DFT results

LiCmPo₂ (R-3m)
functional: r²SCAN+rVV10 shifted to the HSE06 gap
calculated optical absorption onset relative to E_g: 0.37 eV
optical absorption edge at 10 μm⁻¹ (direct transitions only): 2.26 eV
direct absorption coefficient at 589 nm: 6.2 per μm
photovoltaic efficiency limit of a 0.5 μm film from direct optical transitions: 21.2 %

AlGePo (R-3m)
functional: r²SCAN+rVV10 shifted to the HSE06 gap
calculated optical absorption onset relative to E_g: 0.71 eV
optical absorption edge at 10 μm⁻¹ (direct transitions only): 2.43 eV
direct absorption coefficient at 589 nm: 6.7 per μm
photovoltaic efficiency limit of a 0.5 μm film from direct optical transitions: 13.1 %

Na₄CdU₃N₈ (R-3m)
functional: r²SCAN shifted to the HSE06 gap
calculated optical absorption onset relative to E_g: 0.18 eV
optical absorption edge at 10 μm⁻¹ (direct transitions only): 3.14 eV
direct absorption coefficient at 589 nm: 0.00 per μm
photovoltaic efficiency limit of a 0.5 μm film from direct optical transitions: 12.4 %

Li₂TlSbBr₆ (R-3)
functional: r²SCAN shifted to the HSE06 gap + SOC
calculated optical absorption onset relative to E_g: 0.06 eV
optical absorption edge at 10 μm⁻¹ (direct transitions only): 3.18 eV
direct absorption coefficient at 589 nm: 0.00 per μm
photovoltaic efficiency limit of a 0.5 μm film from direct optical transitions: 9.6 %

LiTlPb₂Br₆ (R3)
functional: r²SCAN shifted to the HSE06 gap + SOC
calculated optical absorption onset relative to E_g: 0.04 eV
optical absorption edge at 10 μm⁻¹ (direct transitions only): 3.12 eV
direct absorption coefficient at 589 nm: 0.00 per μm
photovoltaic efficiency limit of a 0.5 μm film from direct optical transitions: 11.1 %

Ba₃MgSb₂O₉ (P-3m1)
functional: r²SCAN shifted to the HSE06 gap
calculated optical absorption onset relative to E_g: 0.49 eV
optical absorption edge at 10 μm⁻¹ (direct transitions only): 4.67 eV
direct absorption coefficient at 589 nm: 0.00 per μm
photovoltaic efficiency limit of a 0.5 μm film from direct optical transitions: 6.4 %

CrSiS₃ (R-3)
functional: r²SCAN+rVV10 shifted to the HSE06 gap
calculated optical absorption onset relative to E_g: 0.04 eV
optical absorption edge at 10 μm⁻¹ (direct transitions only): 2.66 eV
direct absorption coefficient at 589 nm: 0.00 per μm
photovoltaic efficiency limit of a 0.5 μm film from direct optical transitions: 11.7 %

K2VBr2Cl4 (I4/m)
functional: r²SCAN+U+rVV10 shifted to the HSE06 gap
calculated optical absorption onset relative to E_g: 0.36 eV
optical absorption edge at 10 μm⁻¹ (direct transitions only): 2.78 eV
direct absorption coefficient at 589 nm: 0.00 per μm
photovoltaic efficiency limit of a 0.5 μm film from direct optical transitions: 11.6 %

Fr₂VBr₆ (I4/mmm)
functional: r²SCAN+U+rVV10 shifted to the HSE06 gap
calculated optical absorption onset relative to E_g: 0.29 eV
optical absorption edge at 10 μm⁻¹ (direct transitions only): 2.11 eV
direct absorption coefficient at 589 nm: 9.0 per μm
photovoltaic efficiency limit of a 0.5 μm film from direct optical transitions: 21.1 %

KV₄O₈ (C2/m)
functional: r²SCAN+U shifted to the HSE06 gap
calculated optical absorption onset relative to E_g: 0.24 eV
optical absorption edge at 10 μm⁻¹ (direct transitions only): 1.71 eV
direct absorption coefficient at 589 nm: 19 per μm
photovoltaic efficiency limit of a 0.5 μm film from direct optical transitions: 25.3 %

ZnGe₂VO₆ (P2₁/c)
functional: r²SCAN+U shifted to the HSE06 gap
calculated optical absorption onset relative to E_g: 0.09 eV
optical absorption edge at 10 μm⁻¹ (direct transitions only): 5.18 eV
direct absorption coefficient at 589 nm: 1.3 per μm
photovoltaic efficiency limit of a 0.5 μm film from direct optical transitions: 24.5 %

MgCd₃Te₄ (I-42m)
functional: r²SCAN+rVV10 shifted to the HSE06 gap
calculated optical absorption onset relative to E_g: 0.03 eV
optical absorption edge at 10 μm⁻¹ (direct transitions only): 3.14 eV
direct absorption coefficient at 589 nm: 1.9 per μm
photovoltaic efficiency limit of a 0.5 μm film from direct optical transitions: 21.2 %

Pb₂SnS₃ (Imm2)
functional: r²SCAN+rVV10 shifted to the HSE06 gap
calculated optical absorption onset relative to E_g: 0.17 eV
optical absorption edge at 10 μm⁻¹ (direct transitions only): 1.46 eV
direct absorption coefficient at 589 nm: 28 per μm
photovoltaic efficiency limit of a 0.5 μm film from direct optical transitions: 8.3 %

Tl3Er2ScTe6 (C2/m)
functional: r²SCAN+rVV10 shifted to the HSE06 gap
remark: 4f levels left out
calculated optical absorption onset relative to E_g: 1.21 eV
optical absorption edge at 10 μm⁻¹ (direct transitions only): 2.46 eV
direct absorption coefficient at 589 nm: 1.2 per μm
photovoltaic efficiency limit of a 0.5 μm film from direct optical transitions: 8.3 %

CmPoBr (P4/nmm)
functional: r²SCAN+rVV10 shifted to the HSE06 gap
calculated optical absorption onset relative to E_g: 0.40 eV
optical absorption edge at 10 μm⁻¹ (direct transitions only): 1.94 eV
direct absorption coefficient at 589 nm: 15 per μm
photovoltaic efficiency limit of a 0.5 μm film from direct optical transitions: 15.5 %

Na₃Sr₂TaS₆ (C2/m)
functional: r²SCAN shifted to the HSE06 gap
calculated optical absorption onset relative to E_g: 0.24 eV
optical absorption edge at 10 μm⁻¹ (direct transitions only): 2.93 eV
direct absorption coefficient at 589 nm: 0.00 per μm
photovoltaic efficiency limit of a 0.5 μm film from direct optical transitions: 7.1 %

KGaPo2 (I4/mcm)
functional: r²SCAN+rVV10 shifted to the HSE06 gap
calculated optical absorption onset relative to E_g: 1.01 eV
optical absorption edge at 10 μm⁻¹ (direct transitions only): 2.19 eV
direct absorption coefficient at 589 nm: 5.1 per μm
photovoltaic efficiency limit of a 0.5 μm film from direct optical transitions: 9.4 %

KScGeS4 (P21/m)
functional: r²SCAN+rVV10 shifted to the HSE06 gap
calculated optical absorption onset relative to E_g: 0.42 eV
optical absorption edge at 10 μm⁻¹ (direct transitions only): 3.83 eV
direct absorption coefficient at 589 nm: 0.00 per μm
photovoltaic efficiency limit of a 0.5 μm film from direct optical transitions: 3.2 %

AgInHfTe₃ (P2₁/m)
functional: r²SCAN+rVV10 shifted to the HSE06 gap
calculated optical absorption onset relative to E_g: 0.20 eV
optical absorption edge at 10 μm⁻¹ (direct transitions only): 1.64 eV
direct absorption coefficient at 589 nm: 26 per μm
photovoltaic efficiency limit of a 0.5 μm film from direct optical transitions: 10.9 %

Na₃Sr₃BiSb₂ (P-62m)
functional: r²SCAN shifted to the HSE06 gap + SOC
calculated optical absorption onset relative to E_g: 0.38 eV
optical absorption edge at 10 μm⁻¹ (direct transitions only): 1.94 eV
direct absorption coefficient at 589 nm: 14 per μm
photovoltaic efficiency limit of a 0.5 μm film from direct optical transitions: 23.5 %

RaMnSbF (P4/nmm)
functional: r²SCAN+rVV10 shifted to the HSE06 gap
calculated optical absorption onset relative to E_g: 0.01 eV
optical absorption edge at 10 μm⁻¹ (direct transitions only): 2.40 eV
direct absorption coefficient at 589 nm: 4.1 per μm
photovoltaic efficiency limit of a 0.5 μm film from direct optical transitions: 29.3 %

InSnS2Br (P21/m)
functional: r²SCAN+rVV10 shifted to the HSE06 gap
calculated optical absorption onset relative to E_g: 0.69 eV
optical absorption edge at 10 μm⁻¹ (direct transitions only): 3.45 eV
direct absorption coefficient at 589 nm: 0.24 per μm
photovoltaic efficiency limit of a 0.5 μm film from direct optical transitions: 10.3 %

Ca₃GeSe₄ (Pmm2)
functional: r²SCAN+rVV10 shifted to the HSE06 gap
calculated optical absorption onset relative to E_g: 0.00 eV
optical absorption edge at 10 μm⁻¹ (direct transitions only): 2.30 eV
direct absorption coefficient at 589 nm: 7.7 per μm
photovoltaic efficiency limit of a 0.5 μm film from direct optical transitions: 31.9 %

KSrSb (P4/nmm)
functional: r²SCAN+rVV10 shifted to the HSE06 gap
calculated optical absorption onset relative to E_g: 0.13 eV
optical absorption edge at 10 μm⁻¹ (direct transitions only): 2.39 eV
direct absorption coefficient at 589 nm: 2.4 per μm
photovoltaic efficiency limit of a 0.5 μm film from direct optical transitions: 21.0 %